Within r2SCAN+U and HSE06, MnTiV$_{2}$O$_{6}$ (P1) (remark: signs depend on the cell's orientation) is found to have an e$_{31}$ of -0.37 C/m2, an e$_{32}$ of -0.31 C/m2, an e$_{33}$ of 0.06 C/m2, an e$_{34}$ of -0.14 C/m2, an e$_{35}$ of -0.01 C/m2 and an e$_{36}$ of 0.06 C/m2. Within r2SCAN+U and HSE06, MnTa$_{3}$(PO$_{4}$)$_{6}$ (P1) (remark: signs depend on the cell's orientation) is found to have an e$_{11}$ of 0.12 C/m2, an e$_{12}$ of -0.09 C/m2, an e$_{13}$ of -0.02 C/m2, an e$_{14}$ of 0.18 C/m2, an e$_{15}$ of 0.14 C/m2 and an e$_{16}$ of 0.16 C/m2.